Calculated properties

AgPd₆Fe₂ [C2/m] by r2SCAN meta-GGA (remark: metallic, and in good metals electrons carry most of the heat) => bulk over shear modulus 3.21, longitudinal sound speed 4.68 km/s, transverse sound speed 2.20 km/s, mean sound speed 2.47 km/s, Debye temperature 300 K, minimum lattice thermal conductivity 0.84 W/(m K)